DFT results

With HSE06+D3(BJ), we obtain for POFCl2 (P21/c) (at 6 GPa) a calculated smallest direct gap of 7.353 eV. With evGW0@r²SCAN, we obtain for ZnCN₂ (zinc cyanamide) (#194) a calculated smallest direct gap of 3.987 eV. Calculations on Mg₂Cd₃S₄Se (#44) (biaxially strained by +1.5% in the (001) plane) with hybrid DFT (HSE06) yield a calculated smallest direct gap of 2.670 eV. Calculations on Ca2CoO3Br (P4/nmm) with HISS yield a calculated smallest direct gap of 3.742 eV. With LC-ωPBE, we obtain for Sc₂Al₃BN₆ (#146) (biaxially strained by +1% in the (0001) plane) a calculated smallest direct gap of 9.921 eV. With hybrid DFT (HSE06), we obtain for In₄AlP₃Sb₂ (#44) (under 4 GPa) a calculated smallest direct gap of 1.020 eV. With GLLB-SC, we obtain for Ca₃SnSe₄ (#123) a calculated smallest direct gap of 0.794 eV. With r²SCAN0, we obtain for Li₅PTe (#123) a calculated smallest direct gap of 3.303 eV. With DFT-LDA, we obtain for FeB₂ (iron diboride) (#62) a calculated smallest direct gap of 0.589 eV. Calculations on TlSe-type InGaTe₂ with HISS+SOC yield a calculated smallest direct gap of 0.299 eV. Calculations on CsYbS2 (P63/mmc) with DD-PBE0 (remark: 4f levels left out) yield a calculated smallest direct gap of 4.190 eV. Calculations on C₇H₅Cl₂NO₂ (#2) (at the lattice parameters of C₇H₅Br₂NO₂) with RS-DDH yield a calculated smallest direct gap of 5.292 eV. With DSH, we obtain for Cu₄TiTe₄ (#121) (under 4 GPa) a calculated smallest direct gap of 2.021 eV. With DFT (PBEsol), we obtain for ScIn₂AlN₄ (#65) (under 6 GPa) a calculated smallest direct gap of 1.253 eV. Calculations on 33R-silicon carbide with DD-RSH-CAM (remark: doubtful: the result may have an error that comes from the set-up or the analysis) yield a calculated smallest direct gap of 5.448 eV. In the lab, SiC (cubic, F-43m) shows a smallest direct gap of 6.0 eV (300 K). With hybrid DFT (HSE06), we obtain for MgSnS₃ (#15) a calculated smallest direct gap of 2.133 eV. With RS-DDH, we obtain for CsVCl₆ (#216) a calculated smallest direct gap of 3.606 eV. Calculations on PbHg₂ZnSe₄ (#160) with mBEEF yield a calculated smallest direct gap of 0.397 eV. With DD-r²SCANH, we obtain for Rb₃AuBr₂ (#71) (at the lattice parameters of Rb₃AuI₂) a calculated smallest direct gap of 5.395 eV. Calculations on PbGeSeO₆ (#149) (uniaxial [0001] strain of +0.75%) with hybrid DFT (HSE06) yield a calculated smallest direct gap of 3.834 eV, an energy relative to the unstrained cell of 0.210 meV/atom and a uniaxial stress, positive in tension of 1.007 GPa. Calculations on Li2NbPO6 (R-3) with r²SCANh yield a calculated smallest direct gap of 4.629 eV. Calculations on ZnCdSn₃O₈ (#8) with PBEsol+D3(BJ) yield a calculated smallest direct gap of 1.149 eV. Calculations on Ca₂ZrSnN₄ (#10) (under 4 GPa) with hybrid DFT (HSE06) yield a calculated smallest direct gap of 2.239 eV. Calculations on Te₂Se (#160) (under 0.5 GPa) with M06-SX yield a calculated smallest direct gap of 1.174 eV. Calculations on Sr₃CaS₄ (#123) with MVS yield a calculated smallest direct gap of 3.110 eV. Calculations on KRhSe₂ (#166) with revTPSS yield a calculated smallest direct gap of 1.059 eV. Calculations on CSe (#62) with PBE0-1/3 yield a calculated smallest direct gap of 5.691 eV. With DD-r²SCANH, we obtain for Ag2HfCl2Br4 (C2/m) a calculated smallest direct gap of 4.558 eV. With hybrid DFT (HSE06), we obtain for Mg₃SnSe₂Te₂ (#160) a calculated smallest direct gap of 1.719 eV. With DFT (PBEsol), we obtain for a (010)-oriented InScN₂ surface (#26) (6.1 Å thin film) a calculated smallest direct gap of 1.702 eV. With mBEEF, we obtain for Cd₃Be₂Se₄Te (#160) a calculated smallest direct gap of 0.655 eV. Calculations on YScGaN₃ (#44) with LDA (VWN) yield a calculated smallest direct gap of 1.523 eV.